| Formula | Space group | Case | Theory | Remark | Result |
|---|---|---|---|---|---|
| Ni2RhZn2 | C2/m | - | r²SCAN | - | interband part of Im ε(ω) at a photon energy of 0.5 eV 76; interband part of Im ε(ω) at a photon energy of 0.75 eV 55; interband part of Im ε(ω) at a photon energy of 1 eV 38; interband part of Im ε(ω) at a photon energy of 1.25 eV 38; interband part of Im ε(ω) at a photon energy of 1.5 eV 34; interband part of Im ε(ω) at a photon energy of 2 eV 20 |
| VSb(SeO3)4 | P21/c | - | r²SCAN | - | formation energy from the elements -1.19 eV/atom |
| P213 RuSi(100) on Aea2 Si2CN4(100) | - | - | r2SCAN+rVV10 with HSE06 band edges | - | valence band step from Si2CN4 to RuSi 2.28 eV; conduction band step from Si2CN4 to RuSi -2.79 eV |
| LaInSb2 | P21/m | spin-orbit: if heavy | Ziman's formula (on r2SCAN's electron-phonon coupling, with PBEsol's spin-orbit correction) | - | (1/ρ)(dρ/dT) of the phonon-limited resistivity at room temperature in r2SCAN with any SOC correction 0.341 % per K |
| KRbGa2Te4 | I422 | - | SevenNet-0 (machine-learned potential) | - | compression modulus 14 GPa |
| NiAs2O6 | P-31m | - | r²SCAN | - | compression modulus 177 GPa |
| Cs2SeO3 | P-3m1 | (01-12) surface | r²SCAN | - | specific surface energy 0.21 J m-2 |
| Ti3SnO7 | P21/m | - | r²SCAN | has imaginary modes | electronic dielectric constant 6.27; refractive index 2.50; double refraction 0.098; sub-bandgap reflectance 0.184; optical polarizability 20.1 Å³ per formula unit; max. polar LO freq. 926 cm⁻¹ |
| double perovskite Sr2InReO6 | - | - | r²SCAN | - | average Bader charge of Sr 1.63 e; average Bader charge of In 1.99 e; average Bader charge of Re 2.55 e; average Bader charge of O -1.30 e |
| Ag2AuF | R3m | - | r²SCAN | - | real part of the relative permittivity at 633 nm 5.4; Im(ε) at 633 nm 3.4 |
| C14H20CuN4O12Zn | P-1 | - | r2SCAN+rVV10 | - | average atomic basin volume of nitrogen from Bader analysis 12.8 Å3; average atomic basin volume of hydrogen from Bader analysis 4.3 Å3; average atomic basin volume of copper from Bader analysis 10.1 Å3; average atomic basin volume of zinc from Bader analysis 9.2 Å3; average atomic basin volume of carbon from Bader analysis 7.2 Å3; average atomic basin volume of oxygen from Bader analysis 16.7 Å3 |
| Cs2LiLuAs2 | Ibam | - | r²SCAN | - | r2SCAN gap without SOC 1.49 eV |
| Hf3Zr3Sn2 | Pmmm | - | r²SCAN | - | CIELAB lightness 75; a* 4; b* value -3; C*_ab 5 |
| InBiV2O8 | I-4 | superlattice with 1/1 periodicity | vdW-DF-cx | - | hole effective mass (harmonic mean over directions) 1.846 m₀ |
| Sr2Cu3 | Cmcm | - | r²SCAN | - | real part of the relative permittivity at 633 nm -5.7; Im(ε) at 633 nm 11 |
| La8CoIr3 | R-3m | - | r2SCAN+rVV10 | - | plasma frequency 3.23 eV; rms Fermi velocity ⟨v_F²⟩^(1/2) 3.59 ×10⁵ m/s; bulk resistivity × electron mean free path 18.7 ×10⁻¹⁶ Ω m²; lowest Drude plasma frequency 2.91 eV; plasma frequency along the direction where it is highest 3.38 eV; product of bulk resistivity and mean free path (ρ_0λ) along the optimal axis 17.2 ×10⁻¹⁶ Ω m² |
| LaSc3Ag2 | P4/mmm | - | r²SCAN | - | plasma frequency 3.36 eV; rms Fermi velocity ⟨v_F²⟩^(1/2) 3.64 ×10⁵ m/s; bulk resistivity × electron mean free path 16.7 ×10⁻¹⁶ Ω m²; lowest Drude plasma frequency 1.85 eV; plasma frequency along the direction where it is highest 3.90 eV; product of bulk resistivity and mean free path (ρ_0λ) along the optimal axis 12.6 ×10⁻¹⁶ Ω m² |
| CuZn5Ga | C2/c | - | r²SCAN | - | interband part of Im ε(ω) at a photon energy of 3 eV 13; interband part of Im ε(ω) at a photon energy of 5 eV 3.0 |
| GeSn2Se6 | C2/m | - | SCAN+rVV10 | doubtful | m_e* 0.36 m₀ |
| olivine-type Mg2GeSe4 | - | T/K = 600 | r²SCAN | - | intragrain lattice thermal conductivity along a for a grain size of 100 nm 0.88 W m-1 K-1; lattice thermal conductivity along the b axis within a single 100 nm grain 1.2 W m-1 K-1; lattice contribution to the thermal conductivity along c within one grain of size 100 nm 1.5 W m-1 K-1 |
| Ti3Si4C7 | R3m | - | r²SCAN | - | lowest zone-center optical phonon frequency (negative if imaginary) 49.99 cm⁻¹; average high-frequency dielectric constant 11.06; orientationally averaged refractive index in the long-wavelength limit 3.326 |
| Sb on Si(111) | - | - | r²SCAN | - | interfacial energy 0.41 J m-2 |
| Si-B-O-N glass (cation ratio Si:B = 81:19, N/(N+O) = 0.31) | - | - | r2SCAN with HSE06's shift | a learned potential made the glass | computed optical band gap E_g from the Tauc plot 6.040 eV; index of refraction at 633 nm 1.636 |
| Zr5Bi | R32 | - | r²SCAN | - | density 7.84 g/cm3; energy relative to competing phases 88 meV atom⁻¹; atomisation energy per atom 5.25 eV/atom; N(E_F) 0.90 per eV per atom |
| NbTiAlC | P63/mmc | random mixed crystal | r²SCAN | - | atomic volume 14.2 Å³/atom |
| Ti2RuAl3 | P63/mmc | - | r²SCAN | - | stiffness matrix element C11 259 GPa; stiffness matrix element C12 88.0 GPa; stiffness matrix element C13 91.0 GPa; stiffness matrix element C33 294 GPa; stiffness matrix element C44 115 GPa |
| CuSnO2 | C2/m | -4.5% biaxial strain parallel to (010) | r2SCAN+D3(BJ) | - | unit-cell parameter a 10.33 angstrom; b 5.079 angstrom; unit-cell edge length c 5.463 angstrom; density 5.847 g/cm3; average nearest-neighbor distance 1.988 angstrom; minimum first-shell distance around O 1.922 angstrom |
| Hf5S8Se2 | C2/m | - | rVV10 | without LO-TO splitting | highest Γ-point phonon frequency 316 cm⁻¹ |
| WCr2 | P63/mmc | - | PET-OMat-S (machine-learned potential) | - | atomic volume 13.1 Å³/atom |
| Mg2InPN4 | Pmn21 | Li_Mg | r2SCAN with HSE06 band edges | further charges may be stable | number of unpaired spins in charge state 0 1; number of unpaired spins in charge state -1 0.00 |
| Cd2Sn2AsP3 | C2 | substitutional vanadium on the Sn site, growth conditions giving the lowest defect formation energy | r2SCAN+rVV10 with HSE06 band edges | - | ΔH_f (E_F = E_VBM + E_g/2) 1.54 eV |
| LaP3O9 | C2221 | holes | HSE06 + spin-orbit coupling | - | 300 K Seebeck coefficient when doped to 1e+18 carriers per cubic centimeter 726 μV/K; 300 K Seebeck coefficient when doped to 1e+19 carriers per cubic centimeter 527 μV/K; 300 K Seebeck coefficient when doped to 1e+20 carriers per cubic centimeter 329 μV/K; 300 K Seebeck coefficient when doped to 1e+21 carriers per cubic centimeter 132 μV/K |